Within SevenNet-l3i5 (machine-learned potential), NaMg4SbBi2 (P4/mmm, #123) (remark: doubtful: the cell is unstable against strain in DFT) is found to have an elastic stiffness c11 of 29.50 GPa, an elastic stiffness c12 of 13.08 GPa, an elastic stiffness c13 of 14.44 GPa, an elastic stiffness c33 of 31.03 GPa and an elastic stiffness c44 of -34.66 GPa.
ZrAl2 (P6222) was studied in PET-OMat-S (machine-learned potential) (remark: doubtful: the cell is unstable against strain in DFT), where its elastic stiffness c11 equals 36.64 GPa, its elastic stiffness c12 equals 135.7 GPa, its elastic stiffness c13 equals 46.45 GPa, its elastic stiffness c33 equals 194.9 GPa and its elastic stiffness c44 equals -144.5 GPa.
V4C2InSn (P-6m2, #187) was studied in hybrid DFT (HSE06) (remark: doubtful: the result may have an error that comes from the set-up or the analysis), where its elastic stiffness c11 equals -41.04 GPa, its elastic stiffness c12 equals -227.0 GPa, its elastic stiffness c13 equals 167.9 GPa and its elastic stiffness c33 equals 258.6 GPa.
Cs (Im-3m) was studied in PBE+D3 (remark: from a calculation that gave no moduli), where its elastic stiffness c11 equals 2.5 GPa, its elastic stiffness c12 equals 2.0 GPa, its elastic stiffness c13 equals 2.0 GPa, its elastic stiffness c33 equals 2.5 GPa, its elastic stiffness c44 equals 1.6 GPa and its elastic stiffness c66 equals 1.6 GPa. Experimentally, it has a C11 of 2.47 GPa (bcc), a C12 of 2.08 GPa (0 K) and a C44 of 1.44 GPa (bcc, single crystal, 280 K).
NaBaCdP (P4/nmm, #129) was studied in DFT (PBEsol) (remark: doubtful: the cell is unstable against strain in DFT), where its elastic stiffness c11 equals 33.31 GPa, its elastic stiffness c12 equals 31.17 GPa, its elastic stiffness c13 equals 19.97 GPa, its elastic stiffness c33 equals 32.47 GPa and its elastic stiffness c44 equals 9.75 GPa.
Within MACE-MPA-0+D3(BJ) (machine-learned potential), Aurivillius-phase BaBi2Nb2O9 is found to have an elastic stiffness c11 of 308.3 GPa, an elastic stiffness c12 of 75.48 GPa, an elastic stiffness c13 of 82.88 GPa, an elastic stiffness c33 of 115.3 GPa and an elastic stiffness c44 of -326.3 GPa.
Within MACE-MPA-0 (machine-learned potential), TaFe3 (Pm-3m, #221) is found to have an elastic stiffness c11 of 127.2 GPa, an elastic stiffness c12 of 170.4 GPa and an elastic stiffness c44 of 100.2 GPa.
Li (Im-3m, #229) was studied in DFT-LDA (remark: from a calculation that gave no moduli), where its elastic stiffness c11 equals 15.6 GPa, its elastic stiffness c12 equals 14.7 GPa, its elastic stiffness c13 equals 14.7 GPa, its elastic stiffness c33 equals 15.6 GPa, its elastic stiffness c44 equals 11.3 GPa and its elastic stiffness c66 equals 11.3 GPa. Experiment gives it a C11 of 13.5 GPa (cubic, single crystal, 298 K, adiabatic), a C12 of 11.3 GPa (bcc, single crystal, 298 K, adiabatic) and a C44 of 10.8 GPa (single crystal).
NiGeO3 (R-3, #148) (R-3 order with 62% unlike pairs) was studied in rigid-ion Morse (force field) (remark: not the ground state), where its elastic stiffness c11 equals 260.0 GPa, its elastic stiffness c12 equals 225.1 GPa, its elastic stiffness c13 equals 91.66 GPa, its elastic stiffness c33 equals 294.3 GPa, its elastic stiffness c44 equals 43.98 GPa and its maximum zone-centre phonon frequency ω_max of the modelled cell equals 874.3 cm⁻¹.
Within SevenNet-l3i5 (machine-learned potential), CuZn2Ge (P63/mmc) is found to have an elastic stiffness c11 of 110.8 GPa, an elastic stiffness c12 of 112.8 GPa, an elastic stiffness c13 of 66.05 GPa, an elastic stiffness c33 of 114.2 GPa and an elastic stiffness c44 of 7.40 GPa.
TaSi4C5 (P3m1, #156) was studied in DFT (r2SCAN) (remark: doubtful: the cell is unstable against strain in DFT), where its elastic stiffness c11 equals 469.9 GPa, its elastic stiffness c12 equals 108.4 GPa, its elastic stiffness c13 equals 80.88 GPa, its elastic stiffness c33 equals 499.8 GPa and its elastic stiffness c44 equals -190.7 GPa.
Within DFT (PBEsol), Pb2C (I-4m2) (remark: doubtful: the cell is unstable against strain in DFT) is found to have an elastic stiffness c11 of 94.58 GPa, an elastic stiffness c12 of 20.39 GPa, an elastic stiffness c13 of 45.42 GPa, an elastic stiffness c33 of 97.51 GPa and an elastic stiffness c44 of -53.53 GPa.